[r²SCAN+rVV10] tetragonal Ba2NiIrSi2 (space group P-4m2): resistivity × MFP, worst axis = 59.1 ×10⁻¹⁶ Ω m²